DFT results

BGaAlP3 [Imm2] / PBEsol / cell volume (12 atoms): 205.1 Å³
orthorhombic HfTiSi [Ima2, #46] / r2SCAN / cell volume (12 atoms): 204.6 Å³ / volume per atom: 17.05 Å³
trigonal FeZrI6 [P-31c, #163] / r²SCAN+rVV10 / cell volume (16 atoms): 586.6 Å³
Ti8SiC3 [R-3m] / PBEsol / cell volume (hexagonal axes, Z = 3): 519.7 Å³ / volume per atom: 14.44 Å³
monoclinic Ca3Bi2Ge3O12 [P21/m, #11] / HSE06 / cell volume: 605.6 Å³ / number of formula units Z: 2 / volume per atom: 15.14 Å³
BiSbO4 [P-4m2] / PET-OMat-S (machine-learned potential) / cell volume (6 atoms): 78.66 Å³ / volume per atom: 13.11 Å³
tetragonal SrMg2Sn2 [P4/nmm, #129] / r2SCAN / cell volume: 561.0 Å³ / number of formula units Z: 4
tetragonal LaMn3AlN4 [I41/a, #88] / r2SCAN / cell volume: 1755 Å³ / number of formula units Z: 16